Calculated properties

When ScLaSe3 (P21/m) is calculated with LDA, the ΔH<sub>f</sub> is -1.83 eV/atom.
We ran r2SCAN, corrected for spin-orbit coupling on Nd<sub>3</sub>Te<sub>4</sub> (neodymium telluride) (I-43d) and found that its ΔH<sub>f</sub> is -1.66 eV/atom.
When C<sub>7</sub>H<sub>4</sub>OCl<sub>2</sub> (P2<sub>1</sub>) is calculated with r2SCAN+rVV10, the ΔH<sub>f</sub> is -0.16 eV/atom.
We ran PBEsol on the Co-Ag compound CoAg (P-3m1) and found that its ΔH<sub>f</sub> is 0.37 eV/atom.
We ran LDA on Ba2Ni2Al (Immm) (remark: doubtful: it includes the strain energy of another functional's geometry) and found that its ΔH<sub>f</sub> is -0.08 eV/atom.
When La<sub>2</sub>PdGa<sub>3</sub>Ge<sub>4</sub> (lanthanum palladium gallium germanide) (P-4m2) is calculated with r2SCAN, the ΔH<sub>f</sub> is -0.54 eV/atom.
When Sc2SbS (R3m) is calculated with LDA, the ΔH<sub>f</sub> is -1.44 eV/atom.
We ran HSE06 on the Ir-Sn compound IrSn (P2<sub>1</sub>/c) (remark: doubtful: it includes the strain energy of another functional's geometry) and found that its ΔH<sub>f</sub> is -0.20 eV/atom.
We ran r2SCAN on the Ba-Mg-Ir-In compound BaMg<sub>2</sub>IrIn (P4/mmm) and found that its ΔH<sub>f</sub> is -0.40 eV/atom.
We ran rVV10 on As<sub>4</sub>TeSe<sub>3</sub>Cl<sub>4</sub> (P1) and found that its ΔH<sub>f</sub> is -0.45 eV/atom.
When the Au-Zn-Ag compound AuZn<sub>2</sub>Ag (P4/mmm) is calculated with PET-OMAD-S (machine-learned potential), the ΔH<sub>f</sub> is -0.16 eV/atom.
We ran r2SCAN on BiZr3F15 (P-1) and found that its ΔH<sub>f</sub> is -3.73 eV/atom.
When GaPuO<sub>3</sub> (gallium plutonium oxide) (Pnma) is calculated with r2SCAN+U, the ΔH<sub>f</sub> is -2.87 eV/atom.
We ran RPA@r2SCAN on NaLiTi2S4 (P2/m) (1 + 1 superlattice) and found that its ΔH<sub>f</sub> is -1.62 eV/atom.
When LiBa<sub>3</sub>PtO<sub>6</sub> (lithium barium platinum oxide) (R-3c) is calculated with r2SCAN, the ΔH<sub>f</sub> is -2.17 eV/atom.
When Sr<sub>2</sub>AuO<sub>2</sub>F (R-3m) is calculated with r2SCAN, the ΔH<sub>f</sub> is -2.55 eV/atom.
We ran PBEsol on the Rh-Pt compound Rh<sub>13</sub>Pt<sub>3</sub> (Amm2) and found that its ΔH<sub>f</sub> is -0.01 eV/atom.
We ran r2SCAN+rVV10 on Ca<sub>6</sub>ScBi<sub>3</sub>N<sub>2</sub> (calcium scandium bismuth nitride) (I4/mmm) (no spin) and found that its ΔH<sub>f</sub> is -1.26 eV/atom.
When Cs4CuSb2Br12 (C2/m) is calculated with r2SCAN+rVV10, the ΔH<sub>f</sub> is -1.29 eV/atom.
We ran r2SCAN on K6O2Se (P-31m) and found that its ΔH<sub>f</sub> is -1.16 eV/atom.
When NiSc<sub>3</sub>AlS<sub>7</sub> (nickel scandium aluminum sulfide) (P6<sub>3</sub>) is calculated with r2SCAN, the ΔH<sub>f</sub> is -1.68 eV/atom.
We ran r2SCAN on Ba<sub>2</sub>Ca<sub>2</sub>AgAu<sub>3</sub>Bi<sub>4</sub> (Cm) (remark: doubtful: it includes the strain energy of another functional's geometry) and found that its ΔH<sub>f</sub> is -0.80 eV/atom.
When Ti<sub>3</sub>CoNi<sub>2</sub>Si<sub>3</sub> (titanium cobalt nickel silicide) (P3m1) is calculated with OFR2 (remark: doubtful: it includes the strain energy of another functional's geometry), the ΔH<sub>f</sub> is -0.35 eV/atom.
We ran r2SCAN on LiSrScS3 (P21/m) and found that its ΔH<sub>f</sub> is -2.11 eV/atom.